First-principles data

We ran r²SCAN+U on orthorhombic NiCu2F5 in Cmcm, no. 63 and found that its energy above the ground-state hull is 122 meV/atom, its density of states at the Fermi energy is 0.33 per eV per atom, its bare electronic specific heat coefficient γ is 6.32 mJ/(mol K²) and its crystallographic density D_x is 4.55 g cm⁻³. When monoclinic Al5Pt6Mn in C2/m, no. 12 is calculated with r²SCAN, the energy above the ground-state hull is 82 meV/atom, the cohesive energy per atom is 5.58 eV per atom, the density of states at the Fermi energy is 0.27 per eV per atom, the bare electronic specific heat coefficient γ is 7.6 mJ/(mol K²), the crystallographic density D_x is 12.99 g cm⁻³ and the formation enthalpy with spin-orbit coupling is -0.939 eV per atom. When orthorhombic BiY6P4 in Cmcm, no. 63 is calculated with r²SCAN+rVV10, the energy above the ground-state hull is 0.0 meV/atom, the cohesive energy per atom is 5.51 eV per atom, the density of states at the Fermi energy is 0.35 per eV per atom, the bare electronic specific heat coefficient γ is 9.1 mJ/(mol K²), the crystallographic density D_x is 5.25 g cm⁻³ and the formation enthalpy with spin-orbit coupling is -1.614 eV per atom. When LaNiZn2Ga in P4/mmm is calculated with r²SCAN, the energy above the ground-state hull is 91 meV/atom, the cohesive energy per atom is 3.27 eV per atom, the density of states at the Fermi energy is 0.25 per eV per atom, the bare electronic specific heat coefficient γ is 3.00 mJ/(mol K²) and the crystallographic density D_x is 6.90 g cm⁻³. When tetragonal Al3ZnCa in I4mm, no. 107 is calculated with r²SCAN, the energy above the ground-state hull is 0.0 meV/atom, the cohesive energy per atom is 3.18 eV per atom, the density of states at the Fermi energy is 0.21 per eV per atom, the bare electronic specific heat coefficient γ is 2.45 mJ/(mol K²) and the crystallographic density D_x is 3.14 g cm⁻³. We ran r²SCAN on G-phase Co16Ta6Si7 and found that its energy above the ground-state hull is 0.0 meV/atom, its cohesive energy per atom is 5.86 eV per atom, its density of states at the Fermi energy is 0.70 per eV per atom, its bare electronic specific heat coefficient γ is 47.8 mJ/(mol K²), its crystallographic density D_x is 10.74 g cm⁻³ and its formation enthalpy with spin-orbit coupling is -0.485 eV per atom. When triclinic RuCuBaO5 in P-1, no. 2 is calculated with r²SCAN, the energy above the ground-state hull is 98 meV/atom, the cohesive energy per atom is 4.78 eV per atom, the density of states at the Fermi energy is 0.12 per eV per atom, the bare electronic specific heat coefficient γ is 2.16 mJ/(mol K²) and the crystallographic density D_x is 6.12 g cm⁻³. We ran r²SCAN on hexagonal Sn2PdSc6 in P-62m, no. 189 and found that its energy above the ground-state hull is 31 meV/atom, its cohesive energy per atom is 4.50 eV per atom, its density of states at the Fermi energy is 0.68 per eV per atom, its bare electronic specific heat coefficient γ is 14.49 mJ/(mol K²), its crystallographic density D_x is 4.99 g cm⁻³ and its formation enthalpy with spin-orbit coupling is -0.638 eV per atom.